r²SCAN+rVV10 shifted to the HSE06 gap run on KLu5Se8 (C2/m) finished: RI (long-wavelength limit) = 2.45, clamped-ion dielectric permittivity ε(∞) = 6.00, n(589 nm) = 2.62, long-wavelength refractive-index anisotropy = 0.094, birefringence Δn at 589 nm = 0.136, direct absorption edge (α = 1 μm⁻¹) = 2.76 eV
r²SCAN shifted to the HSE06 gap run on LaAlO3 (P-1) finished: RI (long-wavelength limit) = 1.77, clamped-ion dielectric permittivity ε(∞) = 3.14, n(589 nm) = 1.80, long-wavelength refractive-index anisotropy = 0.031, birefringence Δn at 589 nm = 0.033, Abbe no. = 49; vs experiment: LaAlO3 (R-3c): refractive index = 2 (single crystal, at 611 nm); LaAlO3 (phase not stated): electronic permittivity = 4
r²SCAN+rVV10 shifted to the HSE06 gap run on Na8Sb2Po (Immm) finished: RI (long-wavelength limit) = 2.73, clamped-ion dielectric permittivity ε(∞) = 7.46, n(589 nm) = 3.21, long-wavelength refractive-index anisotropy = 0.108, birefringence Δn at 589 nm = 0.077, direct absorption edge (α = 1 μm⁻¹) = 1.05 eV
r²SCAN+U shifted to the HSE06 gap run on FeCrF5 (P-1) finished: RI (long-wavelength limit) = 1.57, clamped-ion dielectric permittivity ε(∞) = 2.46, n(589 nm) = 1.59, long-wavelength refractive-index anisotropy = 0.034, birefringence Δn at 589 nm = 0.038, Abbe no. = 41
r²SCAN shifted to the HSE06 gap run on Na5GeAs3 (P21/c) finished: RI (long-wavelength limit) = 2.92, clamped-ion dielectric permittivity ε(∞) = 8.51, n(589 nm) = 3.35, long-wavelength refractive-index anisotropy = 0.064, birefringence Δn at 589 nm = 0.534, direct absorption edge (α = 1 μm⁻¹) = 1.36 eV
r²SCAN shifted to the HSE06 gap + SOC run on BiGaSe3 (Ama2) finished: RI (long-wavelength limit) = 3.12, clamped-ion dielectric permittivity ε(∞) = 9.75, n(589 nm) = 4.11, long-wavelength refractive-index anisotropy = 0.080, birefringence Δn at 589 nm = 0.374, direct absorption edge (α = 1 μm⁻¹) = 1.78 eV
r²SCAN+rVV10 shifted to the HSE06 gap run on C14H20N2S2 (P21/c) finished: RI (long-wavelength limit) = 1.81, clamped-ion dielectric permittivity ε(∞) = 3.28, n(589 nm) = 1.89, long-wavelength refractive-index anisotropy = 0.195, birefringence Δn at 589 nm = 0.228, Abbe no. = 11
r²SCAN+U+rVV10 shifted to the HSE06 gap run on YCrF6 (C2/m) finished: RI (long-wavelength limit) = 1.54, clamped-ion dielectric permittivity ε(∞) = 2.38, n(589 nm) = 1.55, long-wavelength refractive-index anisotropy = 0.077, birefringence Δn at 589 nm = 0.079, Abbe no. = 75